DFT results

According to MACE-MPA-0 (machine-learned potential), Cd5S2SeTe2 (C2/m) has a conventional cell volume (20 atoms) of 497.0 Å³.
According to vdW-DF-cx, GeSeS (P2<sub>1</sub>/c, no. 14) has a conventional cell volume of 304.6 Å³ and a number of atoms in the cell of 12.
According to MACE-MPA-0 (machine-learned potential), HgScRbBr<sub>6</sub> (P312, no. 149) has a conventional cell volume of 352.5 Å³ and a number of formula units Z of 1.
According to SevenNet-l3i5 (machine-learned potential), CdZn<sub>3</sub>S<sub>4</sub> (Pm, no. 6) has a conventional cell volume of 346.3 Å³, a number of formula units Z of 2 and a volume per atom of 21.64 Å³.
At the SCAN+rVV10 level, Ta<sub>2</sub>K<sub>2</sub>SeS<sub>3</sub> (P3m1, no. 156) shows a conventional cell volume of 161.4 Å³ and a number of atoms in the cell of 8.
At the HSE06 hybrid DFT level, ZnCuAgSiSe<sub>4</sub> (I-4, no. 82) shows a conventional cell volume (16 atoms) of 367.1 Å³.
At the HSE06+D3 level, LuHBrI (P3m1, no. 156) shows a conventional cell volume of 383.2 Å³ and a number of formula units Z of 4.
According to r2SCAN meta-GGA, ZrSc<sub>2</sub>P (Cmcm, no. 63) has a conventional cell volume of 320.6 Å³, a number of formula units Z of 4 and a volume per atom of 20.04 Å³.
At the r²SCAN+rVV10 level, Sn<sub>2</sub>CaO<sub>3</sub> (Pnma, no. 62) shows a conventional cell volume of 430.3 Å³ and a number of formula units Z of 4.
At the SevenNet-0 (machine-learned potential) level, Zn<sub>3</sub>MgS<sub>4</sub> (P3m1, no. 156) shows a conventional cell volume of 167.4 Å³ and a number of formula units Z of 1.
At the r2SCAN meta-GGA level, PbFCl-type NdSF shows a conventional cell volume (6 atoms) of 108.0 Å³.
At the HSE06 hybrid DFT level, RbSb<sub>4</sub>O<sub>6</sub>I (P6/mmm, no. 191) shows a conventional cell volume (Z = 1) of 287.5 Å³ and a volume per atom of 23.96 Å³.
At the AM05 level, alpha-Fe2O3 (R-3c) shows a conventional cell volume (hexagonal axes, Z = 6) of 286.5 Å³.
At the vdW-DF2 level, Al<sub>3</sub>InP<sub>2</sub>As<sub>2</sub> (R3m, no. 160) shows a conventional cell volume (hexagonal axes) of 603.3 Å³ and a number of formula units Z of 3.
At the PET-MAD-S 1.6 (machine-learned potential) level, Al<sub>3</sub>GaIn<sub>2</sub>P<sub>6</sub> (Cm, no. 8) shows a conventional cell volume of 530.3 Å³, a number of atoms in the cell of 24 and a volume per atom of 22.10 Å³.
At the DFT (PBEsol) level, Cr<sub>2</sub>CoSe<sub>4</sub> (C2/m, no. 12) shows a conventional cell volume (14 atoms) of 240.7 Å³ and a volume per atom of 17.19 Å³.
At the PBE+U level, VLi<sub>3</sub>F<sub>7</sub> (R3m, no. 160) shows a conventional cell volume (hexagonal axes, Z = 3) of 441.9 Å³.
According to r2SCAN meta-GGA, GaInSc<sub>3</sub>N<sub>5</sub> (Imm2, no. 44) has a conventional cell volume of 225.7 Å³, a number of atoms in the cell of 20 and a volume per atom of 11.28 Å³.
According to PET-OMAD-S (machine-learned potential), In<sub>2</sub>SnTe<sub>4</sub> (I-4m2, no. 119) has a conventional cell volume of 437.2 Å³ and a number of formula units Z of 2.
According to PET-OMat-S (machine-learned potential), Sn<sub>2</sub>Ge<sub>13</sub>Si (P3m1, no. 156) has a conventional cell volume of 403.3 Å³ and a number of atoms in the cell of 16.
At the r2SCAN meta-GGA level, Ga<sub>2</sub>InYN<sub>4</sub> (I-4, no. 82) shows a conventional cell volume (16 atoms) of 222.5 Å³.
At the SCAN level, SnMgN<sub>2</sub> (Cm, no. 8) shows a conventional cell volume of 223.0 Å³, a number of atoms in the cell of 16 and a volume per atom of 13.94 Å³.
At the PET-OMAD-S (machine-learned potential) level, NaLiTe2 (P63/mmc) shows a conventional cell volume of 218.2 Å³ and a number of formula units Z of 2.
At the GAM level, Sn8S4SeTe3 (C2/m) shows a conventional cell volume of 1008 Å³ and a number of formula units Z of 2.